r2SCAN shifted to the HSE06 gap predicts that DyTm2N3 [P-3m1] has a real part of the refractive index at 589 nm with the electric field perpendicular to c of 3.02 and a refractive index at 589 nm for light polarized along c of 3.01.